Formula; Space group; Method; net magnetization [μB/atom]
monoclinic Ba₂ZrTiS₆; No. 8; r²SCAN+rVV10; 0.00
FeCu2Au; R-3m; r²SCAN; 0.76
orthorhombic K₂Ce₂Se₅; No. 64; r²SCAN+rVV10; 0.00
NiRh2Se4; C2/m; r²SCAN; 0.00